Calculated properties

r²SCAN with HSE06 band edges run on Ag2Al2TeS3 (C2, no. 5), point defect V_Al finished: no-phonon line energy for hole trapping by the defect in charge state -2 = 1.38 eV, relaxation energy E_rel (hole capture, initial charge -2) = 0.16 eV, PL peak position for radiative hole capture by the -2 charge state = 1.23 eV, emission bandwidth at room temperature for hole capture by a center of charge -2 = 0.21 eV
r²SCAN+rVV10 with HSE06 band edges run on V2O3(SeO3)2 (P2_1/c, no. 14), native vanadium interstitial (remark: further charges may be stable) finished: no-phonon line energy for hole trapping by the defect in charge state +2 = 1.86 eV, relaxation energy E_rel (hole capture, initial charge +2) = 0.58 eV, mean phonon energy E_ph for capture of a hole by the +2 charge state = 78 meV, HR factor S, lower limit (h⁺ capture, charge state +2) = 7.4, classical hole capture barrier (q = +2) = 0.71 eV, PL peak position for radiative hole capture by the +2 charge state = 1.28 eV
r²SCAN+rVV10 with HSE06 band edges run on CsYCdSe3 (Cmcm), Cs vacancy (remark: further charges may be stable) finished: ZPL of the conduction-band-to-defect transition (initial charge state 0) = 2.66 eV, lattice relaxation energy for electron capture by the 0 charge state = 0.90 eV, ⟨ħω⟩ (e⁻ capture, initial q = 0) = 16 meV, lower bound on the Huang–Rhys factor S for electron capture in charge state 0 = 54.8, classical electron capture barrier for charge state 0 = 0.86 eV, emission peak energy for radiative electron capture in charge state 0 = 1.76 eV
r²SCAN with HSE06 band edges run on Na2Ca3B5O8(SO4)2(OH)2Cl (C2/c, no. 15), point defect Se_Cl finished: ZPL of the conduction-band-to-defect transition (initial charge state 0) = 4.28 eV, lattice relaxation energy for electron capture by the 0 charge state = 1.20 eV, ⟨ħω⟩ (e⁻ capture, initial q = 0) = 95 meV, lower bound on the Huang–Rhys factor S for electron capture in charge state 0 = 12.6, classical electron capture barrier for charge state 0 = 1.97 eV, emission peak energy for radiative electron capture in charge state 0 = 3.07 eV
DFT-HSE06 run on Y3ScO6 (R-3, no. 148), point defect F_O, site 18f at 0.03 0.21 0.4 finished: no-phonon line energy for hole trapping by the defect in charge state 0 = 5.54 eV, relaxation energy E_rel (hole capture, initial charge 0) = 1.38 eV, mean phonon energy E_ph for capture of a hole by the 0 charge state = 52 meV, HR factor S, lower limit (h⁺ capture, charge state 0) = 26.7, classical hole capture barrier (q = 0) = 3.12 eV, PL peak position for radiative hole capture by the 0 charge state = 4.15 eV
r²SCAN with HSE06 band edges run on Ba2Ti4O9F2 (C2/m), Al on Ti's site, site 4i at 0.17 0 0.23 (remark: further charges may be stable) finished: ZPL of the conduction-band-to-defect transition (initial charge state 0) = 2.98 eV, lattice relaxation energy for electron capture by the 0 charge state = 1.28 eV, ⟨ħω⟩ (e⁻ capture, initial q = 0) = 57 meV, lower bound on the Huang–Rhys factor S for electron capture in charge state 0 = 22.6, emission peak energy for radiative electron capture in charge state 0 = 1.70 eV
r²SCAN+rVV10 with HSE06 band edges run on In2AsP (I-42d, no. 122), point defect V_As (remark: further charges may be stable) finished: no-phonon line energy for hole trapping by the defect in charge state -1 = 0.68 eV, relaxation energy E_rel (hole capture, initial charge -1) = 0.23 eV, mean phonon energy E_ph for capture of a hole by the -1 charge state = 14 meV, HR factor S, lower limit (h⁺ capture, charge state -1) = 16.9, classical hole capture barrier (q = -1) = 0.22 eV, PL peak position for radiative hole capture by the -1 charge state = 0.45 eV
r²SCAN+rVV10 with HSE06 band edges run on Ag2CdSnSe3S (Cm, no. 8), vanadium atom occupying a Sn lattice site finished: ZPL of the conduction-band-to-defect transition (initial charge state +1) = 0.55 eV, lattice relaxation energy for electron capture by the +1 charge state = 0.19 eV, ⟨ħω⟩ (e⁻ capture, initial q = +1) = 29 meV, lower bound on the Huang–Rhys factor S for electron capture in charge state +1 = 6.6, classical electron capture barrier for charge state +1 = 0.17 eV, emission peak energy for radiative electron capture in charge state +1 = 0.36 eV